Simulation summary

Ti5Pb (space group Cmmm, #65) was studied in PBEsol+DMFT, where its linear specific heat coefficient γ equals 21.420 mJ/(mol K²).

Within PBEsol+DMFT, Nb2Pd (space group I4/mcm, #140) is found to have a linear specific heat coefficient γ of 10.386 mJ/(mol K²).

Within r2SCAN meta-GGA, W6Co6C (space group Fd-3m) is found to have an equilibrium volume at 300 K of 12.51 Å3/atom, a crystal density (300 K) of 15.00 g cm⁻³, a static-lattice bulk modulus of 290 GPa, a bulk modulus B at 0 K of 287 GPa, a bulk modulus B at 300 K of 282 GPa and an isobaric heat capacity at 300 K of 303 J/(mol K).

FeSn4 (space group P4/mcc, #124) (+1.5% equibiaxial strain in (001)) was studied in PBEsol+DMFT (remark: doubtful: the k-mesh, or the interpolation on it, may be too coarse), where its linear specific heat coefficient γ equals 8.115 mJ/(mol K²).

Within r2SCAN meta-GGA, La7PdPt4 (space group Cm) is found to have an energy above the convex hull of 37 meV atom⁻¹, a cohesive energy E_c of 5.52 eV atom⁻¹, a N(E_F) of 0.78 per eV per atom, a Sommerfeld parameter γ from the bare DOS at E_F of 22.1 mJ/(mol K²), a mass density of 8.66 g cm⁻³ and a ΔH_f (incl. SOC) of -0.967 eV atom⁻¹.

Within r2SCAN meta-GGA, LaIr2As2 (space group P4/nmm) is found to have a constant-volume heat capacity (Cv, 50 K) of 45.5 J/(mol K), a constant-volume heat capacity (Cv, 100 K) of 87.5 J/(mol K), a constant-volume heat capacity (Cv, 200 K) of 112.5 J/(mol K), a constant-volume heat capacity (Cv, 298 K) of 119.0 J/(mol K), a constant-volume heat capacity (Cv, 600 K) of 123.0 J/(mol K) and a constant-volume heat capacity (Cv, 1000 K) of 124.0 J/(mol K).

ScPt9In2 (space group P4/mmm, #123) was studied in r2SCAN meta-GGA, where its energy above the convex hull equals 1 meV atom⁻¹, its cohesive energy E_c equals 5.67 eV atom⁻¹, its N(E_F) equals 0.72 per eV per atom, its Sommerfeld parameter γ from the bare DOS at E_F equals 20.3 mJ/(mol K²), its mass density equals 17.53 g cm⁻³ and its ΔH_f (incl. SOC) equals -0.638 eV atom⁻¹.

Ti2NbCo3 (space group Amm2, #38) was studied in PBEsol+DMFT, where its linear specific heat coefficient γ equals 41.634 mJ/(mol K²).

Within r2SCAN+rVV10, Cu3TaTe3Se (space group R3m, #160) is found to have a constant-volume heat capacity (Cv, 50 K) of 76.8 J/(mol K), a constant-volume heat capacity (Cv, 100 K) of 143.2 J/(mol K), a constant-volume heat capacity (Cv, 200 K) of 181.6 J/(mol K), a constant-volume heat capacity (Cv, 298 K) of 191.2 J/(mol K), a constant-volume heat capacity (Cv, 600 K) of 197.6 J/(mol K) and a constant-volume heat capacity (Cv, 1000 K) of 198.4 J/(mol K).

Within DFT (PBEsol), LaMg4Ge3 (space group P4/mmm, #123) is found to have a lowest optical phonon frequency at Γ (imaginary shown as negative) of 68.00 1/cm, a mean coefficient of linear thermal expansion at T = 300 K of 15.61 ppm/°C, a Gruneisen gamma at 300 K of 1.548, a heat capacity at constant pressure (300 K) of 192.48 J/(mol K) and an entropy at 298.15 K of 265.84 J/(mol K).

Hf3TaC4 (space group Pmmm, #47) was studied in r2SCAN meta-GGA, where its lowest optical phonon frequency at Γ (imaginary shown as negative) equals 107.3 1/cm, its mean coefficient of linear thermal expansion at T = 300 K equals 5.574 ppm/°C, its Gruneisen gamma at 300 K equals 1.786, its heat capacity at constant pressure (300 K) equals 151.52 J/(mol K) and its entropy at 298.15 K equals 160.08 J/(mol K).

BaCu2(AsO4)2 (space group P2_1/c, #14) was studied in r2SCAN meta-GGA, where its constant-volume heat capacity (Cv, 50 K) equals 53 J/(mol K), its constant-volume heat capacity (Cv, 100 K) equals 117 J/(mol K), its constant-volume heat capacity (Cv, 200 K) equals 199 J/(mol K), its constant-volume heat capacity (Cv, 298 K) equals 244 J/(mol K), its constant-volume heat capacity (Cv, 600 K) equals 298 J/(mol K) and its constant-volume heat capacity (Cv, 1000 K) equals 313 J/(mol K).

IrAl3 (space group P63/mmc) was studied in r2SCAN meta-GGA, where its vibrational entropy S_vib at T = 50 K equals 8.0 J/(mol K), its vibrational entropy S_vib at T = 100 K equals 28.8 J/(mol K), its vibrational entropy S_vib at T = 200 K equals 70.8 J/(mol K), its vibrational entropy S_vib at T = 298 K equals 103.6 J/(mol K), its vibrational entropy S_vib at T = 600 K equals 168.4 J/(mol K) and its vibrational entropy S_vib at T = 1000 K equals 218.0 J/(mol K).

Ni5Pt7 (space group C2/m, #12) was studied in r2SCAN meta-GGA, where its energy above the convex hull equals 45 meV atom⁻¹, its cohesive energy E_c equals 5.34 eV atom⁻¹, its N(E_F) equals 0.92 per eV per atom, its Sommerfeld parameter γ from the bare DOS at E_F equals 26.2 mJ/(mol K²), its mass density equals 16.85 g cm⁻³ and its ΔH_f (incl. SOC) equals -0.074 eV atom⁻¹.

Within r2SCAN+rVV10, ScTe (space group P-6m2, #187) is found to have an energy above the convex hull of 57 meV atom⁻¹, a cohesive energy E_c of 4.66 eV atom⁻¹, a N(E_F) of 0.32 per eV per atom, a Sommerfeld parameter γ from the bare DOS at E_F of 1.52 mJ/(mol K²), a mass density of 5.66 g cm⁻³ and a ΔH_f (incl. SOC) of -1.297 eV atom⁻¹. When ScTe (hexagonal, P63/mmc) is measured, the density is 5.65 g/cm³ (298 K).

Ca2MgSi2 (space group C2/m) was studied in r2SCAN meta-GGA, where its energy above the convex hull equals 63 meV atom⁻¹, its cohesive energy E_c equals 3.52 eV atom⁻¹, its N(E_F) equals 0.21 per eV per atom, its Sommerfeld parameter γ from the bare DOS at E_F equals 2.50 mJ/(mol K²) and its mass density equals 2.28 g cm⁻³.

Within r2SCAN meta-GGA, Al2PAs (space group P2_1/m, #11) is found to have a lowest optical phonon frequency at Γ (imaginary shown as negative) of 69.90 1/cm, a mean coefficient of linear thermal expansion at T = 300 K of 4.289 ppm/°C, a Gruneisen gamma at 300 K of 0.603, a heat capacity at constant pressure (300 K) of 86.00 J/(mol K) and an entropy at 298.15 K of 95.80 J/(mol K).

Within r2SCAN meta-GGA, Ti3Au2Ga (space group P4/mmm, #123) is found to have an energy above the convex hull of 31 meV atom⁻¹, a cohesive energy E_c of 4.42 eV atom⁻¹, a N(E_F) of 0.56 per eV per atom, a Sommerfeld parameter γ from the bare DOS at E_F of 7.98 mJ/(mol K²), a mass density of 10.19 g cm⁻³ and a ΔH_f (incl. SOC) of -0.492 eV atom⁻¹.

Within r2SCAN+rVV10, CsDyZnTe3 (space group Cmcm) is found to have a vibrational entropy S_vib at T = 50 K of 59.4 J/(mol K), a vibrational entropy S_vib at T = 100 K of 133.8 J/(mol K), a vibrational entropy S_vib at T = 200 K of 227.4 J/(mol K), a vibrational entropy S_vib at T = 298 K of 285.6 J/(mol K), a vibrational entropy S_vib at T = 600 K of 388.8 J/(mol K) and a vibrational entropy S_vib at T = 1000 K of 465.0 J/(mol K).

Within r2SCAN meta-GGA, Co2MnSe4 (space group Fd-3m, #227) is found to have a vibrational entropy S_vib at T = 50 K of 15.4 J/(mol K), a vibrational entropy S_vib at T = 100 K of 60.2 J/(mol K), a vibrational entropy S_vib at T = 200 K of 147.0 J/(mol K), a vibrational entropy S_vib at T = 298 K of 209.3 J/(mol K), a vibrational entropy S_vib at T = 600 K of 326.2 J/(mol K) and a vibrational entropy S_vib at T = 1000 K of 414.4 J/(mol K).

TiV8Mo3 (space group P3m1, #156) was studied in r2SCAN meta-GGA, where its energy above the convex hull equals 74 meV atom⁻¹, its cohesive energy E_c equals 4.92 eV atom⁻¹, its N(E_F) equals 0.56 per eV per atom, its Sommerfeld parameter γ from the bare DOS at E_F equals 15.8 mJ/(mol K²) and its mass density equals 7.22 g cm⁻³.

Within r2SCAN meta-GGA, Ti5Mo2Rh (space group Pbam, #55) is found to have an energy above the convex hull of 33 meV atom⁻¹, a cohesive energy E_c of 5.30 eV atom⁻¹, a N(E_F) of 0.74 per eV per atom, a Sommerfeld parameter γ from the bare DOS at E_F of 14.00 mJ/(mol K²) and a mass density of 6.99 g cm⁻³.

RbSm2CuSe4 (space group Cmcm) was studied in r2SCAN+rVV10, where its constant-volume heat capacity (Cv, 50 K) equals 88.0 J/(mol K), its constant-volume heat capacity (Cv, 100 K) equals 153.6 J/(mol K), its constant-volume heat capacity (Cv, 200 K) equals 185.6 J/(mol K), its constant-volume heat capacity (Cv, 298 K) equals 192.8 J/(mol K), its constant-volume heat capacity (Cv, 600 K) equals 197.6 J/(mol K) and its constant-volume heat capacity (Cv, 1000 K) equals 199.2 J/(mol K).

Within r2SCAN meta-GGA, Hf4Ti2Ga3C3 (space group C2/c, #15) is found to have an energy above the convex hull of 20 meV atom⁻¹, a cohesive energy E_c of 6.36 eV atom⁻¹, a N(E_F) of 0.31 per eV per atom, a Sommerfeld parameter γ from the bare DOS at E_F of 8.8 mJ/(mol K²), a mass density of 9.56 g cm⁻³ and a ΔH_f (incl. SOC) of -0.844 eV atom⁻¹.